{"formula": "TaNb2WSe8", "sg": "No. 187", "xc": "r²SCAN+rVV10", "cell volume (Z = 1) [Å³]": 264.2, "volume per atom [Å³]": 22.01}
{"formula": "rhombohedral barium titanium oxide", "sg": "No. 160", "xc": "HISS", "unit cell volume (hexagonal axes, 15 atoms) [Å³]": 191.2}
{"formula": "C10H6Br2N4", "sg": "P-1", "xc": "HSE06+D3", "unit cell volume (Z = 2) [Å³]": 559.0}
{"formula": "Cs2NaVO4", "sg": "No. 11", "xc": "r2SCAN meta-GGA", "volume of the conventional unit cell (16 atoms) [Å³]": 310.1, "volume per atom [Å³]": 19.38}
{"formula": "Ba4ZrO6", "sg": "R-3c", "xc": "DFT (PBEsol)", "volume of the unit cell (hexagonal axes, Z = 6) [Å³]": 1190}
{"formula": "FeCoNi2", "sg": "P4/mmm", "xc": "PET-OMat-S (machine-learned potential)", "volume of the conventional unit cell [Å³]": 43.99, "number of formula units Z": 1}
{"formula": "GaPbBi2", "sg": "No. 225", "xc": "SevenNet-l3i5 (machine-learned potential)", "unit cell volume (16 atoms) [Å³]": 467.1}
{"formula": "Tm5Ru2O12", "sg": "No. 12", "xc": "r2SCAN meta-GGA", "unit cell volume [Å³]": 474.6, "number of atoms in the cell": 38}
{"formula": "In2Ga2P3As", "sg": "Amm2", "xc": "r2SCAN meta-GGA", "unit cell volume [Å³]": 377.7, "number of formula units Z": 2}
{"formula": "LaNi2PN", "sg": "Cmcm", "xc": "MACE-MPA-0 (machine-learned potential)", "unit-cell volume (20 atoms) [Å³]": 272.1, "volume per atom [Å³]": 13.60}
{"formula": "TaMo4C", "sg": "No. 123", "xc": "r2SCAN meta-GGA", "conventional cell volume [Å³]": 173.6, "number of atoms in the cell": 12}
{"formula": "GaAl5As6", "sg": "No. 6", "xc": "SevenNet-l3i5 (machine-learned potential)", "volume of the conventional unit cell [Å³]": 283.9, "number of formula units Z": 1}
{"formula": "cadmium tin phosphide (CdSnP2)", "sg": "No. 160", "xc": "DFT (PBEsol)", "conventional cell volume (hexagonal axes, Z = 3) [Å³]": 303.9, "volume per atom [Å³]": 25.32}
{"formula": "Hf3Zn2In", "sg": "No. 123", "xc": "r2SCAN meta-GGA", "cell volume V [Å³]": 113.5, "number of formula units Z": 1, "volume per atom [Å³]": 18.91}
{"formula": "Cd2Os(CN)6", "sg": "P-31m", "xc": "r²SCAN+rVV10", "unit-cell volume (Z = 1) [Å³]": 228.6}
{"formula": "Sr2CoNbO6", "sg": "Fm-3m", "xc": "r²SCAN+U", "unit-cell volume [Å³]": 469.2, "number of formula units Z": 4}
{"formula": "Cs2RbPO4", "sg": "No. 44", "xc": "r2SCAN meta-GGA", "unit cell volume (16 atoms) [Å³]": 346.9, "volume per atom [Å³]": 21.68}
{"formula": "HfZr5B3N2", "sg": "Cm", "xc": "PET-OMat-S (machine-learned potential)", "conventional cell volume (Z = 2) [Å³]": 324.0}
{"formula": "rutile GeO2", "sg": "P42/mnm", "xc": "SevenNet-l3i5 (machine-learned potential)", "cell volume V (Z = 2) [Å³]": 58.37}
{"formula": "BaZr4NbRu2Bi", "sg": "P4/nmm", "xc": "r2SCAN meta-GGA", "conventional cell volume (18 atoms) [Å³]": 429.1}
{"formula": "MgBe2N2", "sg": "No. 164", "xc": "r2SCAN meta-GGA", "unit cell volume (5 atoms) [Å³]": 37.85, "volume per atom [Å³]": 7.570}
{"formula": "CaGeP2O8", "sg": "No. 12", "xc": "HSE06 hybrid DFT", "conventional cell volume [Å³]": 279.7, "number of atoms in the cell": 24, "volume per atom [Å³]": 11.65}
{"formula": "HfSnO4", "sg": "C2/m", "xc": "RPBE", "cell volume V [Å³]": 354.5, "number of formula units Z": 4}
{"formula": "Cd2Te3I2Br2", "sg": "No. 164", "xc": "r²SCAN+rVV10", "unit cell volume [Å³]": 298.9, "number of atoms in the cell": 9}